Computed values

When orthorhombic ZrBeB4 [Cmmm, #65] is calculated with PBE, the unit cell volume is 207.6 Å³, the number of formula units Z is 4 and the volume per atom is 8.650 Å³. When monoclinic SnCdGe2N4 [Cm, #8] is calculated with PBEsol, the cell volume (16 atoms) is 215.8 Å³. When orthorhombic Ti2Ru5Ir [Amm2, #38] is calculated with HSEsol, the cell volume V is 216.9 Å³ and the number of formula units Z is 2. We ran r²SCAN on trigonal Cd2ZnTe3 [P3m1, #156] and found that its volume of the unit cell (12 atoms) is 392.5 Å³. We ran PBE on tetragonal PdCu4 [P42/m, #84] and found that its conventional cell volume (20 atoms) is 254.2 Å³. We ran r²SCAN on orthorhombic TaNb2V2Mo [Cmmm, #65] and found that its unit-cell volume (Z = 2) is 193.0 Å³ and its volume per atom is 16.08 Å³. When hexagonal PdIn [P63/mmc, #194] is calculated with PBEsol, the cell volume is 79.36 Å³ and the number of formula units Z is 2. We ran r²SCAN on Zr10Co9CuSn2Bi8 [P-4] and found that its unit cell volume (30 atoms) is 590.7 Å³ and its volume per atom is 19.69 Å³. When monoclinic Cs2Ni2PuS4 [C2/m, #12] is calculated with r²SCAN, the cell volume is 449.8 Å³ and the number of atoms in the cell is 18. When Sr4Ir2NiPtGa8 [Cm] is calculated with PBEsol, the unit-cell volume is 661.5 Å³, the number of atoms in the cell is 32 and the volume per atom is 20.67 Å³. We ran PBE on hexagonal Ca3FeAl2Si3 [P63/mmc, #194] and found that its volume of the unit cell is 389.5 Å³ and its number of formula units Z is 2. We ran HSE06 on trigonal SrLaIr2P2 [P-3m1, #164] and found that its unit cell volume (Z = 1) is 126.7 Å³.